At the PBE+D4+U level, zinc-blende ZnS [F-43m] shows a unit cell volume (8 atoms) of 151.8 Å³.
According to r2SCAN+rVV10, tetragonal Tl$_{2}$IBr [P4/mmm, no. 123] has a cell volume V of 157.1 Å³, a number of atoms in the cell of 4 and a volume per atom of 39.28 Å³.
According to r²SCAN, KSrPdH4 [I4mm] has a conventional cell volume of 207.1 Å³ and a number of atoms in the cell of 14.
According to r²SCAN, tetragonal MoAlSi [I4mm, no. 107] has a volume of the conventional unit cell (Z = 2) of 85.68 Å³.
At the DFT-LDA level, orthorhombic Mg$_{4}$SSe$_{3}$ [Pmn2$_{1}$, no. 31] shows a unit cell volume of 401.0 Å³, a number of formula units Z of 2 and a volume per atom of 25.06 Å³.
At the r²SCAN level, tetragonal YSc$_{2}$Ge [P4$_{2}$/n, no. 86] shows a cell volume V of 765.1 Å³ and a number of formula units Z of 8.
According to PET-OMAD-S (machine-learned potential), rhombohedral Mg$_{3}$Al$_{2}$Se$_{6}$ [R3, no. 146] has a unit cell volume (hexagonal axes) of 859.2 Å³, a number of formula units Z of 3 and a volume per atom of 26.04 Å³.
According to r2SCAN+rVV10, rhombohedral YClAt$_{2}$ [R3m, no. 160] has a unit cell volume (hexagonal axes) of 434.1 Å³ and a number of formula units Z of 3.
According to DFT-LDA, pyrite-type zinc diselenide has a volume of the conventional unit cell of 234.5 Å³ and a number of atoms in the cell of 12.
At the r²SCAN level, cubic Li$_{2}$Pt$_{3}$P [P4$_{3}$32, no. 212] shows a unit cell volume of 360.7 Å³ and a number of formula units Z of 4.
At the rev-vdW-DF2 level, trigonal Li$_{2}$TiBr$_{6}$ [P$\bar{3}$1m, no. 162] shows a unit cell volume of 226.7 Å³ and a number of formula units Z of 1.
At the GGA-PBE level, orthorhombic DyFeB$_{4}$ [Pbam, no. 55] shows a volume of the unit cell (24 atoms) of 226.3 Å³.
According to GGA-PBEsol, Ca4Mg5Sc [P4/mmm] has a unit-cell volume (Z = 1) of 285.5 Å³.
At the r2SCAN+rVV10 level, PtBaH₃ [C2/c] shows a volume of the conventional unit cell of 588.0 Å³, a number of formula units Z of 8 and a volume per atom of 14.70 Å³.
At the PET-OMAD-S (machine-learned potential) level, tetragonal Rh$_{2}$CuAl [P4/mmm, no. 123] shows a cell volume of 50.98 Å³ and a number of formula units Z of 1.
At the HSEsol level, Mg2TeO5 [Cmcm] shows a cell volume V (Z = 4) of 381.4 Å³ and a volume per atom of 11.92 Å³.